Calculated properties

With r2SCAN, we obtain for Sb4Sc3Ti in No. 65 an energy above hull of 52 meV/atom, a cohesive energy of 4.30 eV/atom, a states at Fermi level of 0.27 per eV per atom, an unenhanced Sommerfeld coefficient of 5.04 mJ/(mol K²), a density of 5.67 g/cm³ and a formation energy with spin-orbit coupling of -0.930 eV/atom.
Calculations on Co2Ga2Sr in No. 139 with PBEsol+DMFT yield an electronic heat capacity coefficient γ of 2.925 mJ/(mol K²).
Calculations on melt-quenched amorphous In27.7Si10.2O62 with r2SCAN+rVV10 (remark: a learned potential made the glass) yield a vibrational entropy at 300 K of 2.41 k_B per atom and a zero-point energy of 73.2 meV/atom.
With PET-MAD, harmonic, on a structure that the potential relaxed and DFT didn't, we obtain for HfO5W in No. 2 a ratio of the lowest phonon gap's upper edge to its lower (1 if there is no gap) by a learned potential of 1, a zero-point energy by a learned potential of 69.6 meV per atom and a vibrational entropy at 298 K by a learned potential of 138.6 J/(mol K).